DFT results

CuCo₃(PO₄)₄ (space group Pm), temperature: 600 K by r2SCAN+U => phonon thermal conductivity 1.9 W/(m·K), isotope-pure lattice thermal conductivity (LTC) 1.9 W/(m·K), lattice thermal conductivity κL for 100 nm grains 1.8 W/(m·K), lattice contribution to the thermal diffusivity 0.60 mm²/s, constant-volume volumetric heat capacity ρc_v 3.18 MJ/(m³ K), Cv-weighted anharmonic phonon linewidth as % of frequency 4.8
BaAs₂O₆ (space group C2/c), temperature: 600 K by r2SCAN => phonon thermal conductivity 2.1 W/(m·K), isotope-pure lattice thermal conductivity (LTC) 2.1 W/(m·K), lattice thermal conductivity κL for 100 nm grains 1.9 W/(m·K), lattice contribution to the thermal diffusivity 0.81 mm²/s, constant-volume volumetric heat capacity ρc_v 2.63 MJ/(m³ K), Cv-weighted anharmonic phonon linewidth as % of frequency 3.3